Computed values

When Ge<sub>2</sub>STe (No. 8) is calculated with PET-MAD-S 1.6 (machine-learned potential) (remark: doubtful: it relaxed to a cell whose proportions differ from the given one's by over 8%), the unit-cell volume (8 atoms) is 199.4 Å³ and the volume per atom is 24.92 Å³.
We ran PBEsol on RuTaN<sub>2</sub> (No. 194) and found that its volume of the unit cell (Z = 2) is 81.39 Å³.